DFT results

A neutral scandium vacancy defect (Vac_Sc) (site 2 of 2) in yttrium orthoscandate in R3 (30-atom cell, from the pure elements) was studied in DFT-r2SCAN, where its formation energy E_f equals 13.41 eV.